First-principles data

At the r²SCAN level, Ti₄O₃N₂ (space group P4/mmm, no. 123) shows a mean atomic volume of 11 Å^3/atom. According to r²SCAN, Cu₂NiInS₄ (space group I4̄2m, no. 121) has a closest Ni–S contact distance of 2.22 Å, a closest Cu–S contact distance of 2.28 Å and a closest In–S contact distance of 2.49 Å. At the r²SCAN+rVV10 level, Pd₇PtIn₂Al₂ (space group Pm, no. 6) shows an incompressibility of 169 GPa. According to r²SCAN, LiSc3Ru2 (space group P4/mmm) has a PDOS(EF) of scandium 3d orbitals per eV per atom of Sc of 0.47 and a PDOS(EF) of ruthenium 4d orbitals per eV per atom of Ru of 0.21. At the r²SCAN+U+rVV10 level, RbTlCuCl₄ (space group P2₁/m, no. 11) (remark: Some of its fitted couplings may be false, so none of these values can be relied on) shows a mean combined spin moment of each Cu atom and the polarization it induces of 1 μ_B. According to HSE, the (100) surface of ZrVF6 (space group Fm-3m) (ending in half a plane of F over ZrVF4, 2 F and ZrVF4, from the bulk band edges) has a surface electron affinity χ of 2.5 eV. According to r²SCAN+rVV10, tetragonal ZnSnAs₂(110) deposited on tetragonal AgAlSe₂(101) has a work of interfacial separation of 0.62 J m⁻², a shortest film–substrate distance of 2.48 Å and an interface dipole barrier of 0.20 eV. At the HSE level, FeCo4Ni (space group P6/mmm) shows a net magnetization of 1.9 μ_B/atom. According to r²SCAN, NiPdPtCu (space group P4mm) has a closest Ni–Pt contact distance of 2.59 Å, a closest Ni–Pd contact distance of 2.60 Å and a closest Pd–Cu contact distance of 2.63 Å. At the r²SCAN level, pyrochlore Ho₂Ru₂O₇ shows an electric field gradient (EFG) Vzz at ruthenium nuclei of -15.3 ×10²¹ V/m², a η of the EFG at Ru of 0.04, a size of the Ru NMR quadrupolar coupling CQ of 171 MHz and a highest Ru NQR frequency of 51.2 MHz. According to r²SCAN, CaTiPd₆ (space group P4/mmm, no. 123) has a worst-axis resistivity scaling figure of merit ρ0 × λ of 16.1 ×10⁻¹⁶ Ω m². According to r²SCAN and r²SCAN+rVV10, vacancy-ordered double perovskite Cs₂PtCl₆ has an ε_inf of 3.17, an ε0 − ε∞ of 1.66, a refr. index of 1.78, a birefringence δ of 0.000, a reflectance in the transparent region below the gap of 0.079 and an electronic contribution to the polarizability of 26.1 Å³ per formula unit. Measurements on it find a refractive index of 1.757 (cubic I1_1, at 589 nm). At the r²SCAN+rVV10 level, CrSiSe₃ (space group R3̄, no. 148) (temp. 600 K) shows a frequency below which phonons contribute 50% of κL of 54 cm-1 and a frequency below which phonons contribute 90% of κL of 99 cm-1. At the r²SCAN level, PbUO4 (space group Pbcm) (at 300 K) shows a cubic anharmonic force as a percentage of the harmonic force at classical thermal displacements of 16, a percentage contribution of four-phonon processes to the scattering of heat-carrying phonons of 13 and a wave-like tunneling share of κL in percent of 27. At the r²SCAN+rVV10 level, KBeScTe₃ (space group Cmcm, no. 63) shows a n(Te 5p) per atom summed over filled states of 4.6 and a centre of gravity of the occupied Te 5p states with respect to the top of the valence band of -2.38 eV. At the r²SCAN level, Yb3Pd4Ge4 (space group Immm) shows an intraband plasma frequency of 2.67 eV, a √⟨v_F²⟩ of 2.12 ×10⁵ m/s, an electrical resistivity times electron MFP of 18.9 ×10⁻¹⁶ Ω m², a smallest intraband plasma frequency of 2.10 eV, a maximum Drude plasma frequency of 3.29 eV and a resistivity scaling figure of merit ρλ for the best axis of 12.2 ×10⁻¹⁶ Ω m².